At the r2SCAN+rVV10 shifted to the HSE06 gap level, (C12H10O4N2)Cl2 (C2) shows a refractive index extrapolated to infinite wavelength of 1.78, an electronic contribution to the dielectric constant of 3.16, an index of refraction at 589 nm of 1.83, a birefringence Δn at long wavelengths of 0.286, a Δn(589 nm) of 0.314 and a reciprocal dispersive power of 21.

At the DFT (r2SCAN) level, Au3Ag2Sr (Cmcm) shows an absorption cross section per unit volume of a small sphere in water from 400 to 700 nm of 28 μm²/μm³ and an absorption cross section per unit volume of a small sphere in water from 700 to 1350 nm of 4.4 μm²/μm³.

According to DFT (r2SCAN), In5ZnTi6 (Cmmm) has a net magnetization of 0.12 Bohr magnetons per atom.

At the r2SCAN with spin–orbit coupling level, Cu2Pt4Fe3 (C2/m) shows a magnetic anisotropy energy density of 0.41 MJ/m³, an anisotropy energy E_ani of 0.10 meV per magnetic atom, a magnetic anisotropy field HK of 1.0 T, a magnetic hardness parameter κ of 0.69, a theoretical (BH)_max of 213 kJ/m³ and a spin magnetization of 1.03 T.